Computed values

At the r²SCAN+rVV10 with HSE06 band edges level, the S vacancy in CdAl₄Sb₄S (No. 160) (in the growth limit that most favours this defect) shows a formation energy (charge +2, Fermi level at VBM) of 1.56 eV, a formation energy (charge +1, Fermi level at VBM) of 1.75 eV and a formation energy (charge 0, Fermi level at VBM) of 1.50 eV.
According to r2SCAN, CaLaRh₂Al₄ (No. 38) has an ε″ (interband, 3 eV) of 14 and an ε″ (interband, 5 eV) of 5.7.
At the rVV10 level, Sr₃In₂O₄Te₂ (No. 166) (pressure: 1.5 GPa) shows a cell length a of 3.645 Å, a lattice parameter c of 58.10 Å, a crystal density of 6.049 g/cm^3, a mean nearest-neighbor separation of 2.677 Å, a min. Sr–1NN distance of 2.541 Å and a longest center-to-vertex distance in the Sr coordination polyhedron of 2.582 Å.
At the r2SCAN level, Cu₂Nb₇TcO₂₀F (No. 8) shows a shear elastic modulus of 76 GPa and a Young's modulus of elasticity of 203 GPa.